We ran r2SCAN on GeS [P212121] and found that its unit-cell volume (Z = 8) is 370.9 Å³. When LaTiTaO6 [P312] is calculated with SevenNet-l3i5 (machine-learned potential), the unit-cell volume is 124.2 Å³, the number of formula units Z is 1 and the volume per atom is 13.80 Å³. We ran r2SCAN on Cs2WO2F4 [C2/c] and found that its unit-cell volume (36 atoms) is 689.8 Å³. We ran PBEsol on ordered Zn0.6Cd0.4S0.8Se0.2 [Cm] and found that its unit cell volume (20 atoms) is 438.5 Å³ and its volume per atom is 21.93 Å³. When Co4NiSi10 [R-3m] is calculated with PET-OMat-S (machine-learned potential), the cell volume V (hexagonal axes) is 578.6 Å³, the number of atoms in the cell is 45 and the volume per atom is 12.86 Å³. When CuVO2 [P63/mmc] is calculated with r2SCAN, the unit cell volume (8 atoms) is 88.16 Å³. We ran r2SCAN+D3 on wakefieldite (YVO4) and found that its unit cell volume (24 atoms) is 316.8 Å³. We ran BEEF-vdW on ordered Ta1.75Nb0.25Mo [I4/mmm] and found that its unit cell volume is 417.6 Å³, its number of atoms in the cell is 24 and its volume per atom is 17.40 Å³. We ran MACE-MPA-0 (machine-learned potential) on Ba2Ta2Se2OF2 [I4/mmm] and found that its unit cell volume (18 atoms) is 363.2 Å³. When NbV2C [Cmcm] is calculated with HISS+SOC, the volume of the conventional unit cell (16 atoms) is 184.7 Å³ and the volume per atom is 11.55 Å³. When melilite-type Sr2MgSi2O7 is calculated with SevenNet-0 (machine-learned potential), the cell volume (24 atoms) is 342.6 Å³. We ran MACE-MPA-0 (machine-learned potential) on BiPb2NbO6 [Pmm2] and found that its unit cell volume (10 atoms) is 179.7 Å³. When CaLa3C [Pm-3m] is calculated with r2SCAN, the cell volume (Z = 1) is 160.9 Å³ and the volume per atom is 32.18 Å³. We ran rev-vdW-DF2 on rock-salt PrAs and found that its unit cell volume is 221.4 Å³, its number of atoms in the cell is 8 and its volume per atom is 27.68 Å³. We ran r2SCAN on Cu3Au-type Pt3In and found that its unit cell volume is 64.68 Å³, its number of formula units Z is 1 and its volume per atom is 16.17 Å³. We ran r2SCAN on Fr2PbO2 [P-1] and found that its unit-cell volume (Z = 4) is 614.6 Å³.